Fm-3m Mg2Si(111) on C2/c BiO2(111) by r2SCAN+rVV10 → work of separation 3.04 J/m², shortest distance across 1.69 Å, interface dipole -2.84 eV